Calculated properties

When Mg2SeCl2 [P-3m1] is calculated with HSE06+D3(BJ), the computed smallest direct gap is 4.189 eV.